Calculated properties

Within r2SCAN+rVV10, Cs3 Ga1 Se3 (P2_1/c, no. 14) is found to have an RMS atomic displacement (Cs, a axis, 298 K) of 0.181 Å, a √⟨u_b²⟩ of Cs at 298 K of 0.191 Å, a root mean square atomic displacement (Cs, ∥ c, 298 K) of 0.180 Å, an RMS atomic displacement (Ga, a axis, 298 K) of 0.136 Å, a √⟨u_b²⟩ of Ga at 298 K of 0.135 Å and a root mean square atomic displacement (Ga, ∥ c, 298 K) of 0.137 Å.
As1 Hg1 O3 (P-31m, no. 162) was studied in r²SCAN, where its root mean square atomic displacement (Hg, ∥ c, 298 K) equals 0.076 Å, its rms displacement of Hg perpendicular to c at 298 K equals 0.168 Å, its root mean square atomic displacement (As, ∥ c, 298 K) equals 0.084 Å, its rms displacement of As perpendicular to c at 298 K equals 0.062 Å, its root mean square atomic displacement (O, ∥ c, 298 K) equals 0.092 Å and its rms displacement of O perpendicular to c at 298 K equals 0.079 Å.
P1 Rh1 Sb1 (P2_1/c, no. 14) was studied in r²SCAN, where its RMS atomic displacement (Rh, a axis, 298 K) equals 0.055 Å, its √⟨u_b²⟩ of Rh at 298 K equals 0.055 Å, its root mean square atomic displacement (Rh, ∥ c, 298 K) equals 0.055 Å, its RMS atomic displacement (Sb, a axis, 298 K) equals 0.063 Å, its √⟨u_b²⟩ of Sb at 298 K equals 0.061 Å and its root mean square atomic displacement (Sb, ∥ c, 298 K) equals 0.063 Å.
B2 Ba1 Ga2 O7 (Cmcm, no. 63) was studied in r²SCAN, where its RMS atomic displacement (Ba, a axis, 298 K) equals 0.099 Å, its √⟨u_b²⟩ of Ba at 298 K equals 0.075 Å, its root mean square atomic displacement (Ba, ∥ c, 298 K) equals 0.100 Å, its RMS atomic displacement (Ga, a axis, 298 K) equals 0.072 Å, its √⟨u_b²⟩ of Ga at 298 K equals 0.079 Å and its root mean square atomic displacement (Ga, ∥ c, 298 K) equals 0.087 Å.
Within r²SCAN, Sr2CeIrO6 (P21/c) is found to have an RMS atomic displacement (Sr, a axis, 298 K) of 0.091 Å, a √⟨u_b²⟩ of Sr at 298 K of 0.093 Å, a root mean square atomic displacement (Sr, ∥ c, 298 K) of 0.092 Å, an RMS atomic displacement (Ce, a axis, 298 K) of 0.063 Å, a √⟨u_b²⟩ of Ce at 298 K of 0.063 Å and a root mean square atomic displacement (Ce, ∥ c, 298 K) of 0.064 Å.
CaYAgTe2Se (Cmcm) was studied in r2SCAN+rVV10, where its RMS atomic displacement (Y, a axis, 298 K) equals 0.090 Å, its √⟨u_b²⟩ of Y at 298 K equals 0.103 Å, its root mean square atomic displacement (Y, ∥ c, 298 K) equals 0.100 Å, its RMS atomic displacement (Te, a axis, 298 K) equals 0.100 Å, its √⟨u_b²⟩ of Te at 298 K equals 0.095 Å and its root mean square atomic displacement (Te, ∥ c, 298 K) equals 0.108 Å.
Within r²SCAN, Mg1 Ru1 Sn4 (I4/mcm, no. 140) is found to have a root mean square atomic displacement (Mg, ∥ c, 298 K) of 0.087 Å, an rms displacement of Mg perpendicular to c at 298 K of 0.107 Å, a root mean square atomic displacement (Ru, ∥ c, 298 K) of 0.075 Å, an rms displacement of Ru perpendicular to c at 298 K of 0.067 Å, a root mean square atomic displacement (Sn, ∥ c, 298 K) of 0.087 Å and an rms displacement of Sn perpendicular to c at 298 K of 0.082 Å.
Within r²SCAN, BaCuScS3 (Cmcm) is found to have an RMS atomic displacement (Ba, a axis, 298 K) of 0.083 Å, a √⟨u_b²⟩ of Ba at 298 K of 0.095 Å, a root mean square atomic displacement (Ba, ∥ c, 298 K) of 0.119 Å, an RMS atomic displacement (Cu, a axis, 298 K) of 0.112 Å, a √⟨u_b²⟩ of Cu at 298 K of 0.106 Å and a root mean square atomic displacement (Cu, ∥ c, 298 K) of 0.100 Å.